Simulation summary

We ran r2SCAN+rVV10 on a self-trapped electron in stibnite Sb2S3 (Pnma) (remark: no self-trapped carrier was found) and found that its trapping energy is 0.00 eV.